When GaAlCu<sub>2</sub>Se<sub>4</sub> (space group I-4) is calculated with PBEsol+U, the unit cell volume is 343.1 Å³ and the number of formula units Z is 2.